DFT results

HSE run on ZrSnSe4 in P2/m finished: net spin moment = 0.0 μ_B/atom
r²SCAN run on Tc2FeGe5 in P-4n2 finished: net spin moment = 0.0 μ_B/atom
r²SCAN run on Li2MgNbO2F3 in Imm2 finished: net spin moment = 0.0 μ_B/atom
r²SCAN run on SrCo3Ge2 in P63/mmc finished: net spin moment = 0.0 μ_B/atom
r2SCAN+rVV10 run on MgTi4Te8 in R-3m finished: net spin moment = 0.2 μ_B/atom
r2SCAN+rVV10 run on Cu(NH3)2Cl2 in Cmcm finished: net spin moment = 0.0 μ_B/atom
r²SCAN run on Ta6MnRu in I4/mmm finished: net spin moment = 0.0 μ_B/atom
r²SCAN run on Zr2TiN in P63/mmc (remark: the magnetic order is undecided) finished: net spin moment = 0.0 μ_B/atom